[PET-MAD-S 1.6 (machine-learned potential)] In2GaAl9N12 (P31m): volume of the conventional unit cell (24 atoms) = 271.5 Å³, volume per atom = 11.31 Å³
[DFT-r2SCAN] KHg2 (Imma): volume of the conventional unit cell = 380.9 Å³, number of atoms in the cell = 12, volume per atom = 31.74 Å³